MgCoSn2V3(PO4)6 (space group P1) was studied in r2SCAN+U, where its E_above_hull equals 59 meV atom⁻¹, its density equals 3.68 g/cc and its ΔEf with SOC equals -2.384 eV/atom.
Ba4GeAt4 (space group C2/m) was studied in r2SCAN+rVV10, where its E_above_hull equals 9 meV atom⁻¹, its density equals 5.59 g/cc and its ΔEf with SOC equals -1.374 eV/atom.
C13H11ClN2O2 (space group P-1) was studied in r2SCAN+rVV10, where its E_above_hull equals 335 meV atom⁻¹, its energy of cohesion equals 5.00 eV/atom and its density equals 1.50 g/cc.
DyTeI (space group Pmmn) was studied in r2SCAN+rVV10 (remark: 4f levels left out), where its E_above_hull equals 4 meV atom⁻¹, its density equals 6.12 g/cc and its ΔEf with SOC equals -1.625 eV/atom.
Within r2SCAN+U, Cd2NiTeO6 (space group P21/c) is found to have an E_above_hull of 9 meV atom⁻¹, a density of 7.37 g/cc and a ΔEf with SOC of -1.339 eV/atom.
Tl3Bi3ZrSe8 (space group R-3m) was studied in r2SCAN+rVV10, where its E_above_hull equals 17 meV atom⁻¹, its energy of cohesion equals 3.52 eV/atom, its density equals 7.16 g/cc and its ΔEf with SOC equals -0.616 eV/atom.
Within r2SCAN meta-GGA, KPb (space group I41/acd) is found to have an E_above_hull of 0.0 meV atom⁻¹, an energy of cohesion of 2.20 eV/atom, a density of 5.10 g/cc and a ΔEf with SOC of -0.391 eV/atom.
Within r2SCAN+rVV10, RbTlBiBr6 (space group P312) is found to have an E_above_hull of 86 meV atom⁻¹, an energy of cohesion of 2.61 eV/atom, a density of 4.65 g/cc and a ΔEf with SOC of -0.932 eV/atom.
KLiYCl5 (space group C2/c) was studied in r2SCAN+rVV10, where its E_above_hull equals 38 meV atom⁻¹, its energy of cohesion equals 4.14 eV/atom and its density equals 2.32 g/cc.
copper zinc silicon sulfide (space group Pmn21) was studied in r2SCAN meta-GGA, where its E_above_hull equals 0.0 meV atom⁻¹, its energy of cohesion equals 3.90 eV/atom and its density equals 4.04 g/cc. In the lab, it shows a density of 3.97 g/cm³ (orthorhombic wurtz-stannite, calculated from X-ray cell).
Within r2SCAN meta-GGA, Li3Mn2PaSe6 (space group C2/m) is found to have an E_above_hull of 0.0 meV atom⁻¹, an energy of cohesion of 4.07 eV/atom, a density of 5.47 g/cc and a ΔEf with SOC of -1.343 eV/atom.
Rb2Cd3Br8 (space group C2/m) was studied in r2SCAN+rVV10, where its E_above_hull equals 44 meV atom⁻¹, its energy of cohesion equals 2.67 eV/atom and its density equals 4.23 g/cc.
Within r2SCAN meta-GGA, SrGd2PdO5 (space group P4/mbm) is found to have an E_above_hull of 39 meV atom⁻¹, an energy of cohesion of 6.00 eV/atom and a density of 7.85 g/cc.
C18H14N4OS (space group P21) was studied in r2SCAN+rVV10, where its E_above_hull equals 243 meV atom⁻¹, its energy of cohesion equals 5.18 eV/atom and its density equals 1.49 g/cc.
Within r2SCAN+rVV10, RbK3Na2Cl6 (space group C2/m) is found to have an E_above_hull of 36 meV atom⁻¹, an energy of cohesion of 3.35 eV/atom and a density of 2.26 g/cc.
Sm6IrO12 (space group R-3) was studied in r2SCAN meta-GGA (remark: 4f levels left out), where its E_above_hull equals 0.0 meV atom⁻¹, its density equals 7.76 g/cc, its total magnetization excluding 4f moments equals 0.00 μB per formula unit and its ΔEf with SOC equals -3.150 eV/atom.
Tl2NbBr4F2 (space group I4/mmm) was studied in r2SCAN+rVV10, where its E_above_hull equals 0.0 meV atom⁻¹, its energy of cohesion equals 3.79 eV/atom, its density equals 5.92 g/cc and its ΔEf with SOC equals -1.613 eV/atom.
TlAgMgCl6 (space group P-31c) was studied in r2SCAN+rVV10, where its E_above_hull equals 5 meV atom⁻¹, its energy of cohesion equals 3.00 eV/atom, its density equals 4.23 g/cc and its ΔEf with SOC equals -1.296 eV/atom.
AlCrUO6 (space group P-31c) was studied in r2SCAN+U, where its E_above_hull equals 12 meV atom⁻¹ and its density equals 7.06 g/cc.
KCu2Mg2V3O12 (space group C2/c) was studied in r2SCAN meta-GGA, where its E_above_hull equals 17 meV atom⁻¹, its energy of cohesion equals 5.32 eV/atom and its density equals 3.80 g/cc.
Fr2SbI5 (space group I4mm) was studied in r2SCAN+rVV10, where its E_above_hull equals 47 meV atom⁻¹, its density equals 5.00 g/cc and its ΔEf with SOC equals -1.051 eV/atom.
Within r2SCAN+rVV10, C22H28N4O6 (space group P-1) is found to have an E_above_hull of 146 meV atom⁻¹, an energy of cohesion of 4.82 eV/atom and a density of 1.47 g/cc.
C4H11NO2 (space group P21/c) was studied in r2SCAN+rVV10, where its E_above_hull equals 115 meV atom⁻¹, its energy of cohesion equals 4.12 eV/atom and its density equals 1.31 g/cc.
CaGd2Te4 (space group P2/m) was studied in r2SCAN+rVV10, where its E_above_hull equals 20 meV atom⁻¹, its energy of cohesion equals 4.68 eV/atom, its density equals 5.91 g/cc and its ΔEf with SOC equals -1.700 eV/atom.
Within r2SCAN+rVV10, Cs2Bi2PaS6 (space group C2/m) is found to have an E_above_hull of 40 meV atom⁻¹, an energy of cohesion of 4.12 eV/atom, a density of 5.16 g/cc and a ΔEf with SOC of -1.150 eV/atom.
Na2NbO2(AsO4) (space group C2/c) was studied in r2SCAN meta-GGA, where its E_above_hull equals 0.0 meV atom⁻¹, its energy of cohesion equals 5.06 eV/atom and its density equals 3.78 g/cc.
Sr5Cr3O12Cl (space group P63) was studied in r2SCAN+U, where its E_above_hull equals 0.0 meV atom⁻¹ and its density equals 4.20 g/cc.
Fr4HBr3 (space group Cmmm) was studied in r2SCAN+rVV10, where its E_above_hull equals 62 meV atom⁻¹, its density equals 5.04 g/cc and its ΔEf with SOC equals -1.490 eV/atom.
Rb3Pb2PuS6 (space group C2/m) was studied in r2SCAN+rVV10, where its E_above_hull equals 3 meV atom⁻¹, its energy of cohesion equals 3.82 eV/atom, its density equals 5.33 g/cc and its ΔEf with SOC equals -1.228 eV/atom.
Na3Fe2O6 (space group C2) was studied in r2SCAN+U, where its E_above_hull equals 78 meV atom⁻¹ and its density equals 3.66 g/cc.
Within r2SCAN meta-GGA, LaY2NpO8 (space group P2/m) is found to have an E_above_hull of 64 meV atom⁻¹, an energy of cohesion of 6.70 eV/atom, a density of 7.14 g/cc and a ΔEf with SOC of -3.454 eV/atom.
K2NF7 (space group P-1) was studied in r2SCAN meta-GGA, where its E_above_hull equals 29 meV atom⁻¹, its energy of cohesion equals 2.68 eV/atom and its density equals 2.09 g/cc.